Simulation summary

crystal, space group, system, method, result
orthorhombic Zn₂GaO₂N, #36, at 300 K, r²SCAN, phonon frequency below which 50% of the heat is carried 65 cm^-1; phonon frequency below which 90% of the heat is carried 145 cm^-1
CaF2, Fm-3m, interstitial F next to interstitial F, PBE0, E_bind for Fᵢ[0] + Fᵢ[0] → (Fᵢ-Fᵢ)[0] (positive if bound) 0.14 eV; E_bind for Fᵢ[-1] + Fᵢ[0] → (Fᵢ-Fᵢ)[-1] (positive if bound) 0.11 eV; E_bind for Fᵢ[-1] + Fᵢ[-1] → (Fᵢ-Fᵢ)[-2] (positive if bound) -0.21 eV